Compound; Symmetry; Case; Theory; Result
C6H16Br4Cu2N2; P21/c; -; r²SCAN+rVV10; "highest phonon frequency 3205 cm-1; highest longitudinal phonon frequency at gamma 3205 cm-1; mean phonon frequency 1147 cm-1; Debye temperature of the mean phonon frequency 2201 K; widest phonon gap 1445 cm-1; zero point energy 213.4 meV/atom"
Al3As6BGa2; Cm; +2.4% biaxial strain in the (010) plane; M08-SO; theoretical smallest direct gap 3.327 eV
Sc-Rh-Pt compound Sc4RhPt5; C2/m; -; r²SCAN; resistivity times mean free path along worst axis 22.6 ×10⁻¹⁶ Ω m²
silver titanium fluoride Ag3TiF8; C222; -; r²SCAN; "field gradient Vzz (Ti) 3.45 ×10²¹ V/m²; field gradient's asymmetry (Ti) 0.45; quadrupole coupling size (Ti) 20.6 MHz; highest NQR line (Ti) 4.33 MHz"